Simulation summary

At the DFT (r2SCAN) level, Sr4Ti3O10 in I4/mmm (-0.8% biaxial strain in the (110) plane) shows a volume of 12 Å³/atom. According to r²SCAN+U, K3TlCo2F9 in P-3m1 has a volume of 15 Å³/atom. At the mBEEF level, Ta4Nb3 in R-3m shows a volume of 17 Å³/atom. At the r²SCAN+rVV10 level, Sr5Te2S3 in R-3m, No. 166 shows a volume of 31 Å³/atom.